Calculated properties

When zinc-blende AlP in F-43m is calculated with vdW-DF2, the cell volume V (8 atoms) is 176.6 Å³.
We ran r²SCAN on PdIrF6 in R-3 and found that its unit cell volume (hexagonal axes, Z = 3) is 316.1 Å³.
When Zr₆Sn₂Ge in P6̄2m, #189 is calculated with GGA-PBEsol, the unit-cell volume is 193.1 Å³, the number of atoms in the cell is 9 and the volume per atom is 21.46 Å³.
When AlTiO3 in R32 is calculated with GGA-PBE, the volume of the conventional unit cell (hexagonal axes, Z = 6) is 290.4 Å³ and the volume per atom is 9.680 Å³.
When CsCl-type RuAl is calculated with mBEEF, the unit cell volume is 26.08 Å³, the number of atoms in the cell is 2 and the volume per atom is 13.04 Å³.
When Cs₂KVBr₆ in Fm3̄m, #225 is calculated with MACE-MPA-0 (machine-learned potential), the unit cell volume is 1526 Å³ and the number of formula units Z is 4.
When TaB₂ in I4₁/amd, #141 is calculated with PET-MAD-S 1.6 (machine-learned potential), the volume of the unit cell is 109.1 Å³ and the number of formula units Z is 4.
When ScZrS₂ in P6₃/mmc, #194 is calculated with r²SCAN+rVV10, the unit-cell volume (8 atoms) is 141.9 Å³.
We ran r²SCAN on LuThPt in Cmcm, #63 and found that its unit-cell volume is 303.2 Å³, its number of formula units Z is 4 and its volume per atom is 25.27 Å³.
When Fe2PtCo in Pmmm is calculated with GGA-PBE, the cell volume is 51.14 Å³ and the number of formula units Z is 1.
When Ca₂PdPt₃Zn₄ in P4̄m2, #115 is calculated with r²SCAN, the cell volume (Z = 1) is 184.0 Å³ and the volume per atom is 18.40 Å³.
When ordered KIBr₀.₅Cl₀.₅ in P1, #1 is calculated with HSE, the unit cell volume is 246.6 Å³ and the number of atoms in the cell is 6.
We ran r²SCAN on LaPd₂Sn₂ in P2₁/m, #11 and found that its cell volume V is 227.8 Å³, its number of formula units Z is 2 and its volume per atom is 22.78 Å³.
We ran r²SCAN on VGe in P213 and found that its unit cell volume (Z = 4) is 113.5 Å³.
When Sr₄Sn₄O₁₁ in P1, #1 is calculated with r²SCAN, the volume of the unit cell is 269.6 Å³ and the number of atoms in the cell is 19.
We ran HSEsol on Ba₁₆Ti₇GeSe₃₂ in Cm, #8 and found that its unit cell volume (112 atoms) is 3396 Å³.
We ran GGA-PBE on ordered TlGaSe₀.₅Te₁.₅ in Fmm2, #42 and found that its unit-cell volume is 1002 Å³, its number of atoms in the cell is 32 and its volume per atom is 31.31 Å³.
When Pb₂CGe in Pmn2₁, #31 is calculated with GGA-PBEsol, the cell volume (Z = 2) is 194.3 Å³.
We ran GGA-PBE on Cd₂TeS in P4̄m2, #115 and found that its volume of the conventional unit cell is 123.6 Å³ and its number of formula units Z is 1.
We ran r²SCAN on K₂NaOsO₆ in Imm2, #44 and found that its volume of the conventional unit cell is 289.4 Å³ and its number of atoms in the cell is 20.
We ran r²SCAN on Ni3Cu2Al3 in P-1 and found that its cell volume V (16 atoms) is 189.1 Å³.
We ran PBE+U on Cs₆Co₂O₅ in P4₂/mnm, #136 and found that its cell volume (Z = 2) is 683.5 Å³.
We ran HSE on Ag₂ZnSiS₂Se₂ in P1, #1 and found that its volume of the conventional unit cell (8 atoms) is 180.8 Å³.
We ran r²SCAN+U on ZnMnSn₂O₆ in R3, #146 and found that its unit cell volume (hexagonal axes) is 352.5 Å³ and its number of formula units Z is 3.
We ran r²SCAN+rVV10 on Cs₂NaAmCl₆ in Fm3̄m, #225 and found that its unit cell volume is 1247 Å³ and its number of formula units Z is 4.
We ran PBE+U on Gd₂Ir₂O₅S₂ in I4/mmm, #139 and found that its conventional cell volume is 357.1 Å³, its number of atoms in the cell is 22 and its volume per atom is 16.23 Å³.
We ran MACE-MPA-0 (machine-learned potential) on antiferrodistortive SrTiO₃ and found that its conventional cell volume is 245.0 Å³ and its number of formula units Z is 4.
When rock salt SnTe is calculated with DFT-LDA, the unit cell volume is 240.5 Å³ and the number of atoms in the cell is 8.
We ran r²SCAN+rVV10 on Cs2HgNiCl6 in I4/mmm and found that its volume of the unit cell is 551.0 Å³ and its number of atoms in the cell is 20.
We ran r²SCAN on Ba₂AgO(PO₄) in Pbcm, #57 and found that its unit cell volume is 620.6 Å³, its number of atoms in the cell is 36 and its volume per atom is 17.24 Å³.
We ran r²SCAN+rVV10 on Co₂FeAl in I4/mmm, #139 and found that its volume of the conventional unit cell (Z = 2) is 89.90 Å³.
We ran GGA-PBE on K₂AuGaCl₆ in Fm3̄m, #225 and found that its unit-cell volume is 1065 Å³ and its number of atoms in the cell is 40.